With hybrid DFT (HSE06), we obtain for MnFe5Ga4 in #123 (remark: doubtful: it relaxed to a cell whose proportions differ from the given one's by over 8%) a cell volume of 142.7 Å³, a number of atoms in the cell of 10 and a volume per atom of 14.27 Å³. Calculations on BiInSi2Te6 in R3 with r²SCAN+rVV10 yield a cell volume (hexagonal axes, Z = 3) of 969.9 Å³. Calculations on Al6BAs7 in R3m with PET-OMat-S (machine-learned potential) yield a cell volume (hexagonal axes, Z = 3) of 934.0 Å³. Calculations on CuAlAsCl in #160 with DFT (LDA) yield a cell volume (hexagonal axes) of 202.4 Å³ and a number of formula units Z of 3.